Task: estimate the r²SCAN result for La3In4Ge2 (C2/m) (+3% biaxial strain in the (001) plane, other dimensions held).
Answer: mean nearest-neighbour distance 2.907 Å, d$_{min}$(In–first shell) 2.739 Å and maximum distance from In to its first-shell neighbors 2.869 Å

Q: What does r²SCAN give for the (010) surface plane of In$_{2}$Ni (Fddd) (4.7-Å-thick slab)?
A: The mean nearest-neighbour distance is 2.521 Å, the extent of the slab's atomic coordinates along the surface normal is 3.770 Å and the minimum interatomic distance is 2.358 Å.